Simulation summary

r2SCAN+rVV10 predicts that monolayer GaS on Y(0001) (remark: the sheet didn't stay whole) has a unrelaxed work of separation of 5.330 J/m², a spacing of 1.80 Å, a work function of the contact of 3.435 eV and a change of vacuum level on adding the sheet of 2.157 eV.
r2SCAN+rVV10 predicts that the titanium nitride (100)–bismuth oxychloride monolayer interface has a unrelaxed work of separation of 0.542 J/m², a spacing of 2.90 Å, a work function of the contact of 2.89 eV and a change of vacuum level on adding the sheet of 1.20 eV.
r2SCAN+rVV10 predicts that the cobalt disilicide (111)–hafnium diselenide monolayer interface has a unrelaxed work of separation of 0.526 J/m², a spacing of 2.66 Å, a work function of the contact of 5.18 eV and a change of vacuum level on adding the sheet of -0.320 eV.
r2SCAN+rVV10 predicts that the Td-WTe2–hafnium diselenide monolayer interface has a unrelaxed work of separation of 0.252 J/m², a spacing of 3.429 Å, a work function of the contact of 4.515 eV and a change of vacuum level on adding the sheet of 0.474 eV.